Computed values

- Kr (Fm-3m), external pressure of 4.5 GPa: HSE06+BSE E_B of the lowest-lying direct exciton 0.933 eV, spectral position of the lowest-energy bright exciton 8.129 eV, BSE refractive index at 589 nm 1.699; vs measured: Kr (solid, Fm-3m) at ambient pressure: exciton binding energy = 1.5 eV (single crystal, n=1 Frenkel exciton), refractive index = 1.367 (at 589 nm, 67 K)
- Zr2W2N3 (C2/m), +0.8% uniaxial strain parallel to [100]: HISS calculated band-gap energy 0.00 eV
- CeZnTl (P63/mmc): r2SCAN meta-GGA Tl 6s electron count per atom (filled states) 1.4, Tl 6s-band center vs. E_F (occupied states) -6.95 eV, Tl 6p electron count per atom (filled states) 2.7, Tl 6p-band center vs. E_F (occupied states) -1.72 eV
- alpha-MoO3 (Pnma), N-on-O substitution, Wyckoff 4c, x = 0.23, y = 0.25, z = 0.03, at equilibrium with the competing phases the host would decompose into: r2SCAN+rVV10 with HSE06 band edges (remark: further charges may be stable) defect formation energy E^f for a mid-gap Fermi level 4.17 eV